Compound & Symmetry & Functional & Formation energy [eV per atom] \\
\hline
Cu2InSn & Pmm2 & r2SCAN & 0.03 \\
Pb$_{3}$CdS$_{4}$ & P-43m, #215 & r2SCAN+rVV10 & -0.49 \\
NbVO$_{4}$ & C2/c, #15 & r2SCAN+U & -2.76 \\
NbIr$_{3}$ & P6$_{3}$/mmc, #194 & r2SCAN & -0.68 \\
BaPdF$_{6}$ & R-3, #148 & r2SCAN & -2.56 \\
BaSnZrTiO$_{6}$ & P4mm, #99 & SevenNet-0 (machine-learned potential) & -2.76 \\
La$_{2}$Ru$_{2}$PbSi & P4mm, #99 & HSE06 & -0.64 \\
Rh4In3Ga & Im-3m & r2SCAN+rVV10 & -0.54 \\
Au2In2Bi & Cmc21 & r2SCAN & -0.14 \\
Ag$_{2}$IrO$_{5}$ & C2/c, #15 & r2SCAN & -0.38 \\
TlLa16In14IrO48 & P-1 & r2SCANh & -2.75 \\
CaCuIn$_{2}$ & Cmcm, #63 & r2SCAN & -0.41 \\